Computed values

BaAg2MoS4 [I222] by DFT-PBEsol (remark: not the ground state; without LO-TO splitting) → highest phonon wavenumber at q = 0 (without LO–TO splitting) 386 1/cm
Be2BaPAs [I4mm, No. 107] by DFT-r2SCAN (remark: without LO-TO splitting) → highest phonon wavenumber at q = 0 (without LO–TO splitting) 547 1/cm
MgPb2Sn2S5 [R3m] by DFT-r2SCAN (remark: without LO-TO splitting) → highest phonon wavenumber at q = 0 (without LO–TO splitting) 281 1/cm
IrNi2CuO6 [R3, No. 146] by r²SCAN+U (remark: without LO-TO splitting) → highest phonon wavenumber at q = 0 (without LO–TO splitting) 636 1/cm
GaAlSe2 [P-6m2] by rev-vdW-DF2 (remark: without LO-TO splitting) → highest phonon wavenumber at q = 0 (without LO–TO splitting) 448 1/cm
Rh2In3 [P-3m1] by DFT-r2SCAN (remark: without LO-TO splitting) → highest phonon wavenumber at q = 0 (without LO–TO splitting) 195 1/cm
Mo2ZrO8 [Pmn2_1, No. 31], +1% [001] uniaxial strain by DFT-PBEsol (remark: without LO-TO splitting) → highest phonon wavenumber at q = 0 (without LO–TO splitting) 997 1/cm
CuYSi [P4/nmm, No. 129] by DFT-PBEsol (remark: without LO-TO splitting) → highest phonon wavenumber at q = 0 (without LO–TO splitting) 318 1/cm